{"formula": "IrZrP", "sg": "Pnma", "xc": "DFT (PBEsol)", "unit cell volume [Å³]": 181.1, "number of formula units Z": 4, "volume per atom [Å³]": 15.09}